With r2SCAN+rVV10, we obtain for Ca₆Bi₃O (space group Cc, No. 9) a formation energy of -1.35 eV per atom. With DFT-r2SCAN, we obtain for Pd9Te4 (space group P21/c) a states at Fermi level with spin-orbit coupling of 0.37 per eV per atom. With HSEsol, we obtain for rocksalt KCl (space group Fm3̄m, No. 225) (remark: of the electrons alone, at long wavelengths) a refractive index of 1.51 and a birefringence of 0.000. In experiments on it, the refractive index is 1.49 (at 1064 nm). With DFT-r2SCAN, we obtain for Hf₄Ir₂In₅ (space group P2/m, No. 10) an interband ε2 (0.5 eV) of 54, an interband ε2 (0.75 eV) of 45, an interband ε2 (1 eV) of 38, an interband ε2 (1.25 eV) of 33, an interband ε2 (1.5 eV) of 30 and an interband ε2 (2 eV) of 21.